Formula	Symmetry	System	Method	Remark	Magnetic moment [μB/atom]
RaAuH₂	I4/mcm, No. 140	-	DFT (r2SCAN)	-	0.00
hafnium tungstate	P3̄m1, No. 164	-	r²SCANh	-	0.00
Ta₂VOs₃	P6₃/mmc, No. 194	-	DFT (r2SCAN)	-	0.00
zirconium vanadate	Pnnm, No. 58	-	DFT (r2SCAN)	-	0.00
antiperovskite Y₃TlC	Pm3̄m, No. 221	-	DFT (r2SCAN)	-	0.00
ScMg₇	Im3̄m, No. 229	-	DFT (r2SCAN)	-	0.00
Sr3CdO4	R-3m	-	r²SCAN+rVV10	-	0.00
NdDyMg₂	P4/mmm, No. 123	-	DFT (r2SCAN)	4f moments left out	0.00
LuRuO₃	Pnma, No. 62	-	DFT (r2SCAN)	-	0.00
NaCl-type strontium sulphide	-	-	DFT (r2SCAN)	-	0.00
NiPdSi	P6̄2m, No. 189	-	DFT (r2SCAN)	-	0.00
Ba₂Ag₂BeS₄	Fddd, No. 70	-	r²SCAN+rVV10	-	0.00
Ba2PbTiO6	Amm2	-	r²SCANh	-	0.00
Sb₄Te₂Se	R3̄m, No. 166	-	DFT (PBE)	-	0.00
CoThI5Br	P21	-	r²SCAN+U	-	0.00
Sc₂VGaC₂	P6̄m2, No. 187	-	DFT (r2SCAN)	-	0.00
Cs₄MoO₅	I4, No. 79	-	DFT (r2SCAN)	-	0.00
CoFeO2	I41/amd	-	r²SCAN+U	-	0.25
barium diuranate	I4₁/amd, No. 141	-	r²SCAN+rVV10	-	0.00
Ta₆Zn₇	R3̄m, No. 166	-	DFT (r2SCAN)	-	0.00
MoGeSi	I4mm, No. 107	-	DFT (r2SCAN)	-	0.00
potassium nonachlorodimolybdate(III)	R3, No. 146	-	DFT (PBE)	-	0.00
Ta₂Co₂NiSi	Cmcm, No. 63	-	DFT (r2SCAN)	-	0.13
Na₃AgIn₄S₈	R3̄m, No. 166	-	DFT (PBE)	-	0.00
Ra₂TiO₄	P2₁/c, No. 14	-	hybrid DFT (HSE06)	-	0.00
TlTaNiS3	Cmcm	-	r²SCAN+rVV10	-	0.00
Mg3Ni2Si	Fd-3m	-	DFT (r2SCAN)	-	0.00
Cr₂O₄(IO₃)	P1, No. 1	-	r²SCAN+rVV10	the magnetic order is undecided	0.30
Ba₅NiPd₃Cu	Cmc2₁, No. 36	-	DFT (r2SCAN)	-	0.00
Li₂MoReAl₂	P4/nmm, No. 129	-	DFT (r2SCAN)	-	0.00
Tl₄Pb₃Se₃S₂	R3̄m, No. 166	-	r²SCAN+rVV10	-	0.00
VHfS2Se2	-	sheet, +0.5% biaxial strain in its plane	DFT (PBE)	doubtful	0.18